Q: What does r2SCAN+rVV10 give for SnRhSr in P4/nmm?
A: The perceptual lightness L* is 74, the CIELAB red-green coordinate a* is 8, the CIELAB b* is 4 and the CIELAB chroma C* is 9.

Task: estimate the DFT (r2SCAN) result for InIr2Mg4Ge in P-6m2.
Answer: perceptual lightness L* 76, CIELAB red-green coordinate a* 5, CIELAB b* 9 and CIELAB chroma C* 10

Q: What does r2SCAN+rVV10 give for hexagonal Bi2Ge2Te5 in P-3m1?
A: The perceptual lightness L* is 86, the CIELAB red-green coordinate a* is 0.00, the CIELAB b* is -4 and the CIELAB chroma C* is 4.

Q: What does DFT (r2SCAN) give for Zr3CN2 in P-3m1?
A: The perceptual lightness L* is 73, the CIELAB red-green coordinate a* is 23, the CIELAB b* is 46 and the CIELAB chroma C* is 51.

Q: What does DFT (r2SCAN) give for RuCoYB2 in I-4m2?
A: The perceptual lightness L* is 71, the CIELAB red-green coordinate a* is -1, the CIELAB b* is 4 and the CIELAB chroma C* is 4.

Q: What does DFT (r2SCAN) give for ZrNbSnC in P-3m1?
A: The perceptual lightness L* is 74, the CIELAB red-green coordinate a* is 1, the CIELAB b* is -1 and the CIELAB chroma C* is 1.

Q: What does DFT (r2SCAN) give for RhW2 in I4/mmm?
A: The perceptual lightness L* is 82, the CIELAB red-green coordinate a* is 1, the CIELAB b* is -2 and the CIELAB chroma C* is 3.

Task: estimate the DFT (r2SCAN) result for Cu10ZrSc in Pmmm.
Answer: perceptual lightness L* 81, CIELAB red-green coordinate a* 2, CIELAB b* 6 and CIELAB chroma C* 6

Task: estimate the DFT (r2SCAN) result for Ga2PdMg6 in P-62m.
Answer: perceptual lightness L* 91, CIELAB red-green coordinate a* 0.00, CIELAB b* 2 and CIELAB chroma C* 2

Task: estimate the DFT (r2SCAN) result for ZnIr4La2Sb3 in P-4m2.
Answer: perceptual lightness L* 73, CIELAB red-green coordinate a* 2, CIELAB b* -1 and CIELAB chroma C* 2

Task: estimate the DFT (r2SCAN) result for Sn8IrSr2 in P4/mmm.
Answer: perceptual lightness L* 86, CIELAB red-green coordinate a* 1, CIELAB b* 4 and CIELAB chroma C* 4

Task: estimate the DFT (r2SCAN) result for Mo2YLaC3 in Cm.
Answer: perceptual lightness L* 71, CIELAB red-green coordinate a* 0.00, CIELAB b* 1 and CIELAB chroma C* 1